BiWO₂ (R3̄m, rhombohedral), neutral W vacancy, μ_W at the W-rich limit
functional: r²SCAN+U
defect formation energy without geometry optimisation: 3.87 eV
change in net magnetic moment: 2.9 μ_B

BaAgSF (P4/nmm, tetragonal), F vacancy, at the chemical potential limit most favorable to the defect
functional: r²SCAN with HSE06 band edges
remark: further charges may be stable
formation energy at the VBM for charge state +1: -0.07 eV
formation energy at the VBM for charge state -1: 4.87 eV

InGeBi (Cm, monoclinic)
functional: PBEsol
avg. 1NN shell distance (Bi site): 3.090 Å

KNa₂CuF₈ (P1̄, triclinic)
functional: r²SCAN shifted to the HSE06 gap
photon energy hν at the 10 per micron onset of direct absorption: 1.99 eV
η_max of an ideal 0.5 μm thick solar cell (direct transitions only): 18.2 %

Pt5Au (P4/mmm)
functional: r2SCAN
mean Bader atomic volume of platinum: 15.6 Å³
mean Bader atomic volume of gold: 16.2 Å³

La₂CuSbS₅ (Ima2, orthorhombic)
functional: r²SCAN with spin–orbit coupling
undoped thermopower at 900 K with ∇T along a: -594 μV K⁻¹
Sb (undoped, 900 K): -382 μV K⁻¹
Seebeck tensor component Scc at 900 K without doping: 58 μV K⁻¹

α-GeTe (R3m, rhombohedral), Cl atom occupying a Te lattice site
functional: HSE06
remark: further charges may be stable
(+1/0) donor level above the valence band: 0.73 eV
(+1/0) donor level below the conduction band: 0.00 eV

C₄H₁₀ClNO (P1̄, triclinic)
functional: r²SCAN+rVV10
⟨q_Bader⟩(C): 0.36 e
⟨q_Bader⟩(H): 0.15 e
⟨q_Bader⟩(O): -1.13 e
⟨q_Bader⟩(N): -1.11 e
⟨q_Bader⟩(Cl): -0.76 e